Calculated properties

AlN/In0.25Ga0.75N on GaN(0001) by HSE06 + SOC => CBO (In$_{0.25}$Ga$_{0.75}$N − AlN) -2.021 eV, computed bandgap of AlN 5.080 eV, computed bandgap of In$_{0.25}$Ga$_{0.75}$N 2.295 eV
In$_{0.375}$Al$_{0.375}$Ga$_{0.25}$P/In$_{0.125}$Ga$_{0.875}$P$_{0.6875}$Sb$_{0.3125}$ interface on GaAs(001) by HSE06 + SOC => CBO (In$_{0.125}$Ga$_{0.875}$P$_{0.6875}$Sb$_{0.3125}$ − In$_{0.375}$Al$_{0.375}$Ga$_{0.25}$P) 0.182 eV, VBO (In$_{0.375}$Al$_{0.375}$Ga$_{0.25}$P − In$_{0.125}$Ga$_{0.875}$P$_{0.6875}$Sb$_{0.3125}$) -0.861 eV, computed bandgap of In$_{0.375}$Al$_{0.375}$Ga$_{0.25}$P 2.108 eV, computed bandgap of In$_{0.125}$Ga$_{0.875}$P$_{0.6875}$Sb$_{0.3125}$ 1.429 eV
Ga$_{0.625}$Al$_{0.375}$Sb/InAs interface on InAs(001) by HSE06 + SOC => CBO (InAs − Ga0.625Al0.375Sb) -1.224 eV, VBO (Ga0.625Al0.375Sb − InAs) 0.459 eV, computed bandgap of Ga0.625Al0.375Sb 1.064 eV, computed bandgap of InAs 0.300 eV
Al0.875Ga0.125As0.3125Sb0.6875/In0.25Al0.625Ga0.125As on InP(110) by HSE06 + SOC => CBO (In$_{0.25}$Al$_{0.625}$Ga$_{0.125}$As − Al$_{0.875}$Ga$_{0.125}$As$_{0.3125}$Sb$_{0.6875}$) -0.235 eV, VBO (Al$_{0.875}$Ga$_{0.125}$As$_{0.3125}$Sb$_{0.6875}$ − In$_{0.25}$Al$_{0.625}$Ga$_{0.125}$As) 0.551 eV, computed bandgap of Al$_{0.875}$Ga$_{0.125}$As$_{0.3125}$Sb$_{0.6875}$ 1.157 eV, computed bandgap of In$_{0.25}$Al$_{0.625}$Ga$_{0.125}$As 1.473 eV
Ga$_{0.125}$In$_{0.875}$As/InP interface on InP(110) by HSE06 + SOC => CBO (InP − Ga0.125In0.875As) 0.389 eV, VBO (Ga0.125In0.875As − InP) 0.585 eV, computed bandgap of Ga0.125In0.875As 0.410 eV, computed bandgap of InP 1.384 eV
ZnTe/Hg0.1875Cd0.75Mg0.0625S0.75Se0.25 on InP(001) by HSE06 + SOC => CBO (Hg$_{0.1875}$Cd$_{0.75}$Mg$_{0.0625}$S$_{0.75}$Se$_{0.25}$ − ZnTe) -1.63 eV, VBO (ZnTe − Hg$_{0.1875}$Cd$_{0.75}$Mg$_{0.0625}$S$_{0.75}$Se$_{0.25}$) 1.21 eV, computed bandgap of ZnTe 2.02 eV, computed bandgap of Hg$_{0.1875}$Cd$_{0.75}$Mg$_{0.0625}$S$_{0.75}$Se$_{0.25}$ 1.60 eV
β-Al1.5In0.25Ga0.25O3/β-In0.25Al0.75GaO3 interface on β-In0.25Al0.75GaO3(010) by a dielectric-dependent hybrid + SOC => CBO (β-In0.25Al0.75GaO3 − β-Al1.5In0.25Ga0.25O3) -0.461 eV, computed bandgap of β-Al$_{1.5}$In$_{0.25}$Ga$_{0.25}$O$_3$ 6.189 eV, computed bandgap of β-In0.25Al0.75GaO3 5.548 eV
InP/In0.8125Ga0.1875P on InP(110) by HSE06 + SOC => CBO (In$_{0.8125}$Ga$_{0.1875}$P − InP) -0.024 eV, VBO (InP − In$_{0.8125}$Ga$_{0.1875}$P) -0.050 eV, computed bandgap of InP 1.384 eV, computed bandgap of In$_{0.8125}$Ga$_{0.1875}$P 1.310 eV
Al$_{0.875}$Ga$_{0.125}$As$_{0.625}$P$_{0.375}$/AlAs interface on GaAs(001) by HSE06 + SOC => CBO (AlAs − Al$_{0.875}$Ga$_{0.125}$As$_{0.625}$P$_{0.375}$) 0.105 eV, VBO (Al$_{0.875}$Ga$_{0.125}$As$_{0.625}$P$_{0.375}$ − AlAs) -0.053 eV, computed bandgap of Al$_{0.875}$Ga$_{0.125}$As$_{0.625}$P$_{0.375}$ 1.920 eV, computed bandgap of AlAs 1.971 eV
Ga$_{0.875}$In$_{0.125}$As/In$_{0.375}$Al$_{0.625}$As$_{0.4375}$P$_{0.5625}$ interface on GaAs(001) by HSE06 + SOC => CBO (In0.375Al0.625As0.4375P0.5625 − Ga0.875In0.125As) 0.324 eV, VBO (Ga0.875In0.125As − In0.375Al0.625As0.4375P0.5625) 0.586 eV, computed bandgap of Ga0.875In0.125As 1.09 eV, computed bandgap of In$_{0.375}$Al$_{0.625}$As$_{0.4375}$P$_{0.5625}$ 2.00 eV
In$_{0.25}$Al$_{0.0625}$Ga$_{0.6875}$N/GaN interface on GaN(10−10) by HSE06 + SOC => CBO (GaN − In$_{0.25}$Al$_{0.0625}$Ga$_{0.6875}$N) 0.515 eV, computed bandgap of In$_{0.25}$Al$_{0.0625}$Ga$_{0.6875}$N 2.466 eV, computed bandgap of GaN 3.222 eV
In0.3125Al0.6875As/In0.75Al0.25As on In0.3125Al0.6875As(110) by HSE06 + SOC => CBO (In$_{0.75}$Al$_{0.25}$As − In$_{0.3125}$Al$_{0.6875}$As) -0.563 eV, VBO (In$_{0.3125}$Al$_{0.6875}$As − In$_{0.75}$Al$_{0.25}$As) -0.411 eV, computed bandgap of In$_{0.3125}$Al$_{0.6875}$As 1.88 eV, computed bandgap of In$_{0.75}$Al$_{0.25}$As 0.908 eV
In$_{0.9375}$Ga$_{0.0625}$P$_{0.5625}$Sb$_{0.4375}$/Al$_{0.3125}$Ga$_{0.6875}$As$_{0.0625}$Sb$_{0.9375}$ interface on GaSb(001) by HSE06 + SOC => CBO (Al$_{0.3125}$Ga$_{0.6875}$As$_{0.0625}$Sb$_{0.9375}$ − In$_{0.9375}$Ga$_{0.0625}$P$_{0.5625}$Sb$_{0.4375}$) 0.625 eV, VBO (In$_{0.9375}$Ga$_{0.0625}$P$_{0.5625}$Sb$_{0.4375}$ − Al$_{0.3125}$Ga$_{0.6875}$As$_{0.0625}$Sb$_{0.9375}$) -0.222 eV, computed bandgap of In$_{0.9375}$Ga$_{0.0625}$P$_{0.5625}$Sb$_{0.4375}$ 0.542 eV, computed bandgap of Al$_{0.3125}$Ga$_{0.6875}$As$_{0.0625}$Sb$_{0.9375}$ 0.944 eV
AlP/In0.3125Ga0.6875As on GaAs(001) by HSE06 + SOC => CBO (In$_{0.3125}$Ga$_{0.6875}$As − AlP) 0.017 eV, VBO (AlP − In$_{0.3125}$Ga$_{0.6875}$As) -1.024 eV, computed bandgap of AlP 1.886 eV, computed bandgap of In$_{0.3125}$Ga$_{0.6875}$As 0.878 eV
Al$_{0.625}$In$_{0.375}$As/InP$_{0.8125}$As$_{0.1875}$ interface on InP(001) by HSE06 + SOC => CBO (InP0.8125As0.1875 − Al0.625In0.375As) -0.484 eV, VBO (Al0.625In0.375As − InP0.8125As0.1875) 0.040 eV, computed bandgap of Al0.625In0.375As 1.611 eV, computed bandgap of InP0.8125As0.1875 1.166 eV
Ga0.625In0.375As/In0.3125Al0.6875As0.9375P0.0625 interface on Ga0.625In0.375As(001) by HSE06 + SOC => CBO (In0.3125Al0.6875As0.9375P0.0625 − Ga0.625In0.375As) 0.778 eV, VBO (Ga0.625In0.375As − In0.3125Al0.6875As0.9375P0.0625) 0.355 eV, computed bandgap of Ga0.625In0.375As 0.743 eV, computed bandgap of In$_{0.3125}$Al$_{0.6875}$As$_{0.9375}$P$_{0.0625}$ 1.88 eV
β-Al0.25In0.25Ga1.5O3/β-Al1.5In0.25Ga0.25O3 on β-Al1.5In0.25Ga0.25O3(010) by a dielectric-dependent hybrid + SOC => CBO (β-Al$_{1.5}$In$_{0.25}$Ga$_{0.25}$O$_3$ − β-Al$_{0.25}$In$_{0.25}$Ga$_{1.5}$O$_3$) 1.018 eV, computed bandgap of β-Al$_{0.25}$In$_{0.25}$Ga$_{1.5}$O$_3$ 5.077 eV, computed bandgap of β-Al$_{1.5}$In$_{0.25}$Ga$_{0.25}$O$_3$ 6.358 eV
Ga$_{0.625}$In$_{0.375}$N/Ga$_{0.8125}$In$_{0.1875}$N interface on ZnO(0001) by HSE06 + SOC => CBO (Ga0.8125In0.1875N − Ga0.625In0.375N) 0.409 eV, computed bandgap of Ga0.625In0.375N 1.87 eV, computed bandgap of Ga0.8125In0.1875N 2.40 eV
InP/In$_{0.25}$Al$_{0.625}$Ga$_{0.125}$As interface on InP(110) by HSE06 + SOC => CBO (In$_{0.25}$Al$_{0.625}$Ga$_{0.125}$As − InP) 0.294 eV, VBO (InP − In$_{0.25}$Al$_{0.625}$Ga$_{0.125}$As) -0.205 eV, computed bandgap of InP 1.384 eV, computed bandgap of In$_{0.25}$Al$_{0.625}$Ga$_{0.125}$As 1.473 eV
In0.875Ga0.125As/Al0.375Ga0.625As0.0625Sb0.9375 on InP(001) by HSE06 + SOC => CBO (Al$_{0.375}$Ga$_{0.625}$As$_{0.0625}$Sb$_{0.9375}$ − In$_{0.875}$Ga$_{0.125}$As) 1.09 eV, VBO (In$_{0.875}$Ga$_{0.125}$As − Al$_{0.375}$Ga$_{0.625}$As$_{0.0625}$Sb$_{0.9375}$) -0.552 eV, computed bandgap of In$_{0.875}$Ga$_{0.125}$As 0.369 eV, computed bandgap of Al$_{0.375}$Ga$_{0.625}$As$_{0.0625}$Sb$_{0.9375}$ 0.907 eV
MgTe$_{0.1875}$S$_{0.8125}$/Cd$_{0.875}$Hg$_{0.125}$S interface on InP(110) by HSE06 + SOC => CBO (Cd0.875Hg0.125S − MgTe0.1875S0.8125) -1.438 eV, VBO (MgTe0.1875S0.8125 − Cd0.875Hg0.125S) 0.232 eV, computed bandgap of MgTe0.1875S0.8125 3.035 eV, computed bandgap of Cd0.875Hg0.125S 1.829 eV
Ga$_{0.375}$Al$_{0.625}$P/AlP$_{0.6875}$As$_{0.3125}$ interface on GaAs$_{0.1875}$P$_{0.8125}$(001) by HSE06 + SOC => CBO (AlP0.6875As0.3125 − Ga0.375Al0.625P) -0.168 eV, VBO (Ga0.375Al0.625P − AlP0.6875As0.3125) -0.0173 eV, computed bandgap of Ga0.375Al0.625P 2.20 eV, computed bandgap of AlP0.6875As0.3125 2.01 eV
PbHfO$_3$/BaSnO$_3$ interface on SrHfO$_3$(001) by a dielectric-dependent hybrid + SOC (remark: this method failed a lab check: barrier for electrons) => CBO (BaSnO$_3$ − PbHfO$_3$) -1.572 eV
GaAs/In$_{0.4375}$Ga$_{0.5625}$As$_{0.3125}$P$_{0.6875}$ interface on GaAs(001) by HSE06 + SOC => CBO (In$_{0.4375}$Ga$_{0.5625}$As$_{0.3125}$P$_{0.6875}$ − GaAs) 0.0342 eV, VBO (GaAs − In$_{0.4375}$Ga$_{0.5625}$As$_{0.3125}$P$_{0.6875}$) 0.227 eV, computed bandgap of GaAs 1.30 eV, computed bandgap of In$_{0.4375}$Ga$_{0.5625}$As$_{0.3125}$P$_{0.6875}$ 1.57 eV